Simulation summary

Task: estimate the SOGGA11 result for monoclinic YSc2InN4 (space group Cm, monoclinic).
Answer: cell volume V 200.6 Å³, number of formula units Z 2 and volume per atom 12.54 Å³

Task: estimate the r2SCAN+rVV10 result for orthorhombic KNa2P (space group Pmmn, orthorhombic).
Answer: cell volume V (Z = 2) 218.4 Å³

Q: What does DFT (LDA) give for InBiTe2 (space group R3m)?
A: The cell volume V (hexagonal axes) is 383.9 Å³, the number of atoms in the cell is 12 and the volume per atom is 32.00 Å³.

Task: estimate the BEEF-vdW result for 211 MAX phase Ta2AlC.
Answer: conventional cell volume 115.5 Å³, number of formula units Z 2 and volume per atom 14.44 Å³

Q: What does DFT-r2SCAN give for L12 ZrRh3?
A: The unit-cell volume is 60.68 Å³ and the number of atoms in the cell is 4.

Task: estimate the MACE-MPA-0 (machine-learned potential) result for monoclinic ordered BaSc2Zr0.5Ti0.5O6 (space group Pm, monoclinic).
Answer: cell volume V (20 atoms) 263.5 Å³

Q: What does MACE-MPA-0 (machine-learned potential) give for monoclinic Cu3AlIn2O6 (space group C2/m, monoclinic)?
A: The unit cell volume (24 atoms) is 309.8 Å³.

Q: What does SCAN+rVV10 give for HgBe3S2Se2 (space group Pmm2)?
A: The conventional cell volume (Z = 1) is 144.5 Å³.

Q: What does DFT-r2SCAN give for tetragonal Al4NP2Sb (space group P-4m2, tetragonal)?
A: The unit cell volume (8 atoms) is 152.8 Å³ and the volume per atom is 19.10 Å³.

Q: What does DFT-PBE give for cubic HgFeAl4Se8 (space group F-43m, cubic)?
A: The conventional cell volume is 1277 Å³ and the number of atoms in the cell is 56.

Task: estimate the r2SCAN+rVV10 result for orthorhombic RbYHgS3 (space group Cmcm, orthorhombic).
Answer: unit cell volume 637.9 Å³, number of atoms in the cell 24 and volume per atom 26.58 Å³

Task: estimate the DFT-r2SCAN result for tetragonal Hf2Cu2AlSiAs2 (space group P-4m2, tetragonal).
Answer: unit cell volume 128.9 Å³ and number of formula units Z 1

Task: estimate the PET-OMAD-S (machine-learned potential) result for orthorhombic TiSO5 (space group Pnma, orthorhombic).
Answer: volume of the conventional unit cell (Z = 4) 384.5 Å³

Q: What does DFT-PBEsol give for orthorhombic EuCaMgPAs (space group Cmc2_1, orthorhombic)?
A: The unit-cell volume is 484.6 Å³ and the number of atoms in the cell is 20.

Task: estimate the r2SCAN+D3(BJ)-ATM result for tetragonal Ta2Pd3Ru3Si4 (space group I4/mmm, tetragonal).
Answer: volume of the unit cell 332.0 Å³ and number of atoms in the cell 24

Task: estimate the DFT-HSE06 result for orthorhombic Ru2Pt (space group Immm, orthorhombic).
Answer: unit cell volume 83.11 Å³, number of formula units Z 2 and volume per atom 13.85 Å³

Q: What does DFT-r2SCAN give for rhombohedral AuNbN2 (space group R-3m, rhombohedral)?
A: The volume of the conventional unit cell (hexagonal axes, 12 atoms) is 160.3 Å³.

Q: What does DFT-r2SCAN give for orthorhombic Mn3Pt4Ni4 (space group Immm, orthorhombic)?
A: The cell volume (Z = 2) is 294.2 Å³.

Task: estimate the DFT-r2SCAN result for LaTaO4 (space group Pbca).
Answer: unit cell volume (Z = 8) 657.6 Å³

Q: What does DFT-PBEsol give for Al4N3P (space group Amm2)?
A: The cell volume (Z = 2) is 202.1 Å³.

Q: What does DFT-PBEsol give for InAl3P4 (space group I4/mmm)?
A: The volume of the unit cell is 274.7 Å³ and the number of atoms in the cell is 16.

Task: estimate the DFT-PBE result for hexagonal NaSrP (space group P-62m, hexagonal).
Answer: cell volume (Z = 3) 231.1 Å³

Task: estimate the GFN1-xTB (tight binding) result for trigonal ordered AlAs0.75Sb0.25 (space group P3m1, trigonal).
Answer: unit-cell volume 180.4 Å³ and number of atoms in the cell 8

Q: What does DFT-r2SCAN give for rhombohedral Dy2O3 (dysprosia) (space group R-3c, rhombohedral)?
A: The volume of the unit cell (hexagonal axes) is 435.0 Å³ and the number of atoms in the cell is 30.